Compound & Symmetry & Functional & Remark & Result \\
\hline
cubic Au & Fm-3m, No. 225 & PBE & - & unit cell volume 71.76 Å³; number of atoms in the cell 4 \\
orthorhombic zinc hafnium nitride ZnHfN2 & Pna21, No. 33 & r²SCAN+rVV10 & - & unit cell volume 212.5 Å³; number of atoms in the cell 16; volume per atom 13.28 Å³ \\
triclinic barium platinum telluride BaPtTe6 & P-1, No. 2 & SevenNet-l3i5 (machine-learned potential) & - & unit cell volume (Z = 1) 350.1 Å³ \\
rhombohedral tantalum boride TaB2 & R-3m, No. 166 & r2SCAN & - & unit cell volume (hexagonal axes) 94.20 Å³; number of atoms in the cell 9; volume per atom 10.47 Å³ \\
orthorhombic MgTaIr2 intermetallic & Pmmm, No. 47 & HSE03+SOC & - & unit cell volume 62.05 Å³; number of atoms in the cell 4 \\
orthorhombic indium manganese iron oxide In3MnFe2O9 & Cmcm, No. 63 & PBE+U & - & unit cell volume (Z = 4) 733.8 Å³ \\
sphalerite ZnTe & - & r2SCAN & - & unit cell volume (Z = 4) 228.5 Å³ \\
cubic TiFe2Al intermetallic & Fm-3m, No. 225 & PBEsol & - & unit cell volume 190.9 Å³; number of formula units Z 4 \\
trigonal SiSn & P3m1, No. 156 & PBEsol & - & unit cell volume (10 atoms) 269.3 Å³; volume per atom 26.93 Å³ \\
monoclinic AlB2NSb2 & Cm, No. 8 & r2SCAN & - & unit cell volume (12 atoms) 190.0 Å³; volume per atom 15.84 Å³ \\
Hf2VN3 & P-3m1 & PBEsol & doubtful & unit cell volume 62.77 Å³; number of atoms in the cell 6 \\
cubic Y2NiIr intermetallic & Fm-3m, No. 225 & r2SCAN & - & unit cell volume 313.6 Å³; number of atoms in the cell 16 \\
rhombohedral WPtNi2Al4 intermetallic & R3m, No. 160 & r2SCAN & - & unit cell volume (hexagonal axes, Z = 3) 319.1 Å³ \\
trigonal Cs2PtC18H18Br6 & P-3m1, No. 164 & r²SCAN+rVV10 & - & unit cell volume 546.8 Å³; number of formula units Z 1 \\
Cu3Au-type TaIr3 & - & PBEsol & - & unit cell volume (Z = 1) 58.66 Å³; volume per atom 14.66 Å³ \\
monoclinic OsSe2Br12 & C2/m, No. 12 & r²SCAN+rVV10 & - & unit cell volume 914.1 Å³; number of atoms in the cell 30 \\
Co2FeSi & Fm-3m & LDA & - & unit cell volume 165.0 Å³; number of formula units Z 4; volume per atom 10.31 Å³ \\
trigonal AlGeTe3 & P-31m, No. 162 & r²SCAN+rVV10 & - & unit cell volume 298.5 Å³; number of atoms in the cell 10 \\
rhombohedral potassium copper arsenide KCu4As2 & R-3m, No. 166 & r²SCAN+rVV10 & - & unit cell volume (hexagonal axes, Z = 3) 367.5 Å³; volume per atom 17.50 Å³ \\
cubic Ra2LaPO6 & Fm-3m, No. 225 & r2SCAN & - & unit cell volume (40 atoms) 575.7 Å³ \\
Ga5AlN2Sb4 & C2 & r2SCAN & - & unit cell volume (24 atoms) 510.0 Å³ \\
Ca5Tl4F2 & I4/mmm & r²SCAN+rVV10 & - & unit cell volume (Z = 2) 532.4 Å³; volume per atom 24.20 Å³ \\
trigonal lithium hafnium zirconium selenide Li3Hf2ZrSe6 & P-31m, No. 162 & HSE06 & - & unit cell volume 236.8 Å³; number of formula units Z 1 \\
rhombohedral Y2Fe3Al intermetallic & R-3m, No. 166 & r2SCAN & - & unit cell volume (hexagonal axes) 315.2 Å³; number of formula units Z 3 \\
GdTaOs2 & Fm-3m & r2SCAN & - & unit cell volume 282.6 Å³; number of formula units Z 4 \\
hexagonal Ti3Pb intermetallic & P63/mmc, No. 194 & PBEsol & - & unit cell volume 143.6 Å³; number of atoms in the cell 8 \\
CoP & Pnma & r²SCANh & - & unit cell volume 89.12 Å³; number of atoms in the cell 8; volume per atom 11.14 Å³ \\
orthorhombic indium zinc nitride In2ZnN & Cmcm, No. 63 & PBEsol & - & unit cell volume 266.5 Å³; number of atoms in the cell 16 \\
trigonal indium gallium phosphide In2GaP3 & P-3m1, No. 164 & RPBE+D3 & - & unit cell volume 118.0 Å³; number of atoms in the cell 6; volume per atom 19.67 Å³ \\
brookite TiO2 & Pbca & PET-MAD-S 1.6+D3(BJ) (machine-learned potential) & - & unit cell volume 255.0 Å³; number of atoms in the cell 24 \\
hexagonal PtAuAg2 intermetallic & P-6m2, No. 187 & PBEsol & - & unit cell volume (Z = 1) 65.08 Å³ \\
orthorhombic hafnium zirconium nitride HfZr3N2 & Amm2, No. 38 & PBEsol & - & unit cell volume 186.8 Å³; number of atoms in the cell 12 \\